Simulation summary

Within r2SCAN+rVV10, RbNaCa2Cl6 (R3) is found to have an electron effective mass of 0.46 m0. tetragonal ordered Mg<sub>2</sub>Ge<sub>0.5</sub>Si<sub>0.5</sub> (P4/mmm, #123) was studied in r2SCAN shifted to the HSE06 gap, where its real part of the refractive index at 589 nm with the electric field perpendicular to c equals 4.69 and its n (E ∥ c, λ = 589 nm) equals 4.70. Within r2SCAN+rVV10, P3221 SiO2(01-11) on P63/mmc BN(0001) is found to have a minimum atom–atom distance between film and substrate of 1.47 angstrom. tetragonal AuAgPd (I4mm, #107) was studied in r2SCAN meta-GGA, where its EFG asymmetry (Pd) equals 0.00, its V<sub>zz</sub> at the Ag nucleus equals -1.89 ×10²¹ V/m² and its EFG asymmetry (Ag) equals 0.00. F on Te's site in Zn2TeSe (Cm) (site 2a at 0.43 0 0.8) was studied in DD-RSH-CAM, where its transition level ε(−/+) measured from the VBM equals 1.78 eV and its transition level ε(−/+) measured down from the CBM equals 0.81 eV. Within DFT (PBEsol), Ta2HfW3 (Cmmm) (on the lattice of Ta2NbW3) is found to have a theoretical energy band gap of 0.00 eV. Within r2SCAN meta-GGA, the (010) surface of MgZrZnIn (Pmmm) (ending in ZrZn over MgIn) is found to have a work function of 3.80 eV. monoclinic C<sub>12</sub>H<sub>21</sub>NO (P2<sub>1</sub>, #4) was studied in r2SCAN+rVV10, where its electron effective mass equals 2.90 m0.